First-principles data

Formula; Space group; Method; Average interband ε₂ between 800 and 2500 nm
TiWB; #69; r²SCAN; 30
Ti4CoZn; #123; r²SCAN; 36
TiRh2Cd; #123; r²SCAN; 39
ZrAu5; #12; r²SCAN; 28